Simulation summary

Task: estimate the r2SCAN+rVV10 result for As1 Zr2 in I4/mmm, no. 139.
Answer: shear modulus 55 GPa and Young's modulus 144 GPa

Q: What does r2SCAN+rVV10 give for C3H9Cl4SSb in C2/c, no. 15?
A: The shear modulus is 6.5 GPa, the Young's modulus is 16.8 GPa, the Poisson ratio is 0.30, the density is 2.21 g/cm³, the hydrostatic bulk modulus is 14.0 GPa and the universal anisotropy index is 1.2.

Q: What does DFT-r2SCAN give for NaBrO3 (sodium bromate) in P2_13, no. 198?
A: The shear modulus is 18.8 GPa, the Young's modulus is 47.3 GPa, the Poisson ratio is 0.26, the density is 3.38 g/cm³, the hydrostatic bulk modulus is 32.6 GPa and the universal anisotropy index is 0.09.
When NaBrO3 (P213) is measured, the shear modulus is 16.69 GPa (cubic, single crystal, 300 K, Hill average of single-crystal constants, adiabatic, ultrasonic pulse), the Poisson's ratio is 0.263 (cubic, single crystal, 300 K, Hill average of single-crystal constants, adiabatic, ultrasonic pulse), the density is 3.34 g/cm³ (cubic) and the bulk modulus is 29.96 GPa (cubic, single crystal, 298 K, Hill average of single-crystal constants, adiabatic, ultrasonic pulse).

Task: estimate the DFT-r2SCAN result for La2 O6 W1 in P2/c, no. 13.
Answer: shear modulus 57.1 GPa, Young's modulus 150 GPa, Poisson ratio 0.31, density 7.20 g/cm³, hydrostatic bulk modulus 129 GPa and universal anisotropy index 0.17

Task: estimate the DFT-r2SCAN result for Gd2 O6 Te1 in P2_12_12_1, no. 19.
Answer: shear modulus 62.0 GPa, Young's modulus 162 GPa, Poisson ratio 0.30, density 7.26 g/cm³, hydrostatic bulk modulus 137 GPa and universal anisotropy index 0.06

Q: What does r2SCAN+rVV10 give for As1 Ba1 in P-6m2, no. 187?
A: The shear modulus is 17.4 GPa, the Young's modulus is 44.9 GPa, the Poisson ratio is 0.29, the density is 4.92 g/cm³, the hydrostatic bulk modulus is 34.6 GPa and the universal anisotropy index is 0.39.

Q: What does DFT-r2SCAN give for Nb3 Rh7 in C2/m, no. 12?
A: The shear modulus is 123 GPa and the Young's modulus is 319 GPa.

Task: estimate the DFT-r2SCAN result for Cu1 In1 Zr1 in F-43m, no. 216.
Answer: shear modulus 63.8 GPa, Young's modulus 160 GPa, Poisson ratio 0.26, density 7.51 g/cm³, hydrostatic bulk modulus 110 GPa and universal anisotropy index 0.03

Q: What does DFT-r2SCAN give for Cu4 P3 Y1 in P4/nmm, no. 129?
A: The shear modulus is 47.0 GPa, the Young's modulus is 125 GPa, the Poisson ratio is 0.33, the density is 6.20 g/cm³, the hydrostatic bulk modulus is 121 GPa and the universal anisotropy index is 1.4.

Task: estimate the DFT-r2SCAN result for Cu12 Ga3 Ge1 in P4/mmm, no. 123.
Answer: shear modulus 48.9 GPa, Young's modulus 132 GPa, Poisson ratio 0.35, density 8.89 g/cm³, hydrostatic bulk modulus 147 GPa and universal anisotropy index 1.8

Q: What does DFT-r2SCAN give for Ge4 Se5 Sn1 in C2/m, no. 12?
A: The shear modulus is 42.1 GPa, the Young's modulus is 101 GPa, the Poisson ratio is 0.20, the density is 5.74 g/cm³, the hydrostatic bulk modulus is 56.2 GPa and the universal anisotropy index is 1.2.

Q: What does r2SCAN+U give for Fe5 O6 in P2_1/c, no. 14?
A: The shear modulus is 56 GPa and the Young's modulus is 152 GPa.